Computed values

In experiments on SiO2 (P41212), the linear thermal expansion coefficient is 52.7 10⁻⁶/K (low cristobalite, along c, 301 to 491 K). α-cristobalite SiO2 in P41212 was studied in PBEsol (remark: doubtful), where its linear thermal expansivity along c at 300 K equals 41.66 ppm/°C.